DFT (r2SCAN) gives Al2MgSiN4 (space group Pc) a modulus of elasticity in shear of 121 GPa and an elastic modulus (E) of 301 GPa. DFT (r2SCAN) gives half-Heusler NiZrSb a modulus of elasticity in shear of 60.7 GPa, an elastic modulus (E) of 158 GPa, a lateral contraction ratio ν of 0.30, a mass per unit volume of 7.90 g/cm³, a B of 133 GPa and a universal elastic anisotropy (AU) of 0.23.